Simulation summary

| Formula | Space group | Theory | Result |
|---|---|---|---|
| In2TeSe2 | Cm | DFT (PBE) | smallest principal value of the conduction-band effective mass tensor 0.11 m_0; maximum directional electron effective mass 0.16 m_0; electron density-of-states effective mass 0.12 m_0; energy separation to the next conduction band at the CBM 1.44 eV; minimum interband spacing to the next-higher band over near-edge electron states 1.34 eV; effective hole mass m_h* along the direction of smallest mass 1.02 m_0 |
| Li2YBiS4 | R-3m | DFT (PBE) | smallest principal value of the conduction-band effective mass tensor 0.211 m_0; maximum directional electron effective mass 2.321 m_0; electron density-of-states effective mass 0.408 m_0; energy separation to the next conduction band at the CBM 1.17 eV; effective hole mass m_h* along the direction of smallest mass 0.951 m_0; hole effective mass in the heaviest direction 1.455 m_0 |